DFT results

As1 Ga4 P3 (#215) by GFN1-xTB (tight binding) => volume of the conventional unit cell 182.6 Å³, number of formula units Z 1, volume per atom 22.82 Å³